{"formula": "Y3Mg3NiSi2", "sg": "P-62m", "xc": "r2SCAN", "density ρ [g cm⁻³]": 4.00, "atomization energy per atom [eV per atom]": 4.08, "Fermi-level density of states [per eV per atom]": 0.33}
{"formula": "copper", "case": "+3% uniaxial deformation along [111], cell otherwise fixed", "xc": "r2SCAN", "basal-plane ρλ [10⁻¹⁶ Ω m²]": 6.701, "ρλ along the c-axis [10⁻¹⁶ Ω m²]": 6.774, "strain energy [meV per atom]": 7.695, "tension-positive uniaxial stress [GPa]": 7.184}
{"formula": "Sc2GaC MAX phase", "xc": "r²SCAN+rVV10", "volume per atom [Å³/atom]": 17.1}
{"formula": "La3Ni2Pd2Zn4", "sg": "Immm", "xc": "r2SCAN", "density ρ [g cm⁻³]": 7.84, "energy above the lowest-energy combination of other phases [meV per atom]": 29, "atomization energy per atom [eV per atom]": 3.73, "Fermi-level density of states [per eV per atom]": 0.53}